DFT results

Compound; Space group; Theory; Result
KLaRu2O6; C2/m; r2SCAN; "unit cell volume 343.2 Å³; number of atoms in the cell 20; volume per atom 17.16 Å³"
VSi5C6; P3m1; HSE06; "unit cell volume 125.9 Å³; number of formula units Z 1"
EuSi2O2N2; Cmc21; r2SCAN; volume of the conventional unit cell (28 atoms) 342.2 Å³
MgO; P3m1; HSE06; "cell volume V 118.7 Å³; number of atoms in the cell 10"
AuPt; Pmmn; AM05; "conventional cell volume 63.52 Å³; number of formula units Z 2; volume per atom 15.88 Å³"
half-Heusler YPtBi; -; PBE; unit cell volume (Z = 4) 306.8 Å³
Ti2Ag; I4/mmm; r2SCAN; "volume of the conventional unit cell 102.5 Å³; number of formula units Z 2; volume per atom 17.08 Å³"
Ra2PdTeO6; Fm-3m; HSE06; unit cell volume (40 atoms) 587.6 Å³